Simulation summary

crystal  case  theory  remark  n-SBH shift relative to the undoped interface [eV]
NiSi₀.₅Ge₀.₅(010)/Si₀.₅Ge₀.₅(001) interface with Bi substituted for Ge or Si  areal density 0.81 × 10¹⁴ cm⁻²  r²SCAN  an idealized interface; this method failed its lab check  -0.09
TiN(111)/4H-SiC(0001) interface with Al substituted for Si  areal density 0.76 × 10¹⁴ cm⁻²  r²SCAN  the Fermi level reaches a band edge; an idealized interface; this method failed its lab check on Si and Ge  0.30
Ge(001)/NiGe(001) heterointerface with Sn atoms occupying Ge sites  areal density 1.03 × 10¹⁴ cm⁻²  r²SCAN  the Fermi level reaches a band edge; an idealized interface; this method failed its lab check  0.00
interfacial Si occupying the In site at the Au(001)/InP(001) contact  areal density 0.72 × 10¹⁴ cm⁻²  r²SCAN  a nearly equal site gives another shift; the Fermi level reaches a band edge; an idealized interface; this method failed its lab check on Si and Ge  -0.28
B substituting for Ge at the TiGe₂(010)/Ge(001) interface  areal density 1.24 × 10¹⁴ cm⁻²  r²SCAN  another sort of site lies lower; the Fermi level reaches a band edge; an idealized interface; this method failed its lab check  -0.01
PtSi(110)/Si₀.₅Ge₀.₅(111) interface with Sn substituted for Ge or Si  areal density 1.25 × 10¹⁴ cm⁻²  HSE06  the Fermi level reaches a band edge; an idealized interface; the same calculation in r2SCAN failed its lab check  -0.01
Sc substituting for Ti at the C49-TiSi₂(021)/Si(110) interface  areal density 1.19 × 10¹⁴ cm⁻²  r²SCAN  an idealized interface; this method failed its lab check  0.00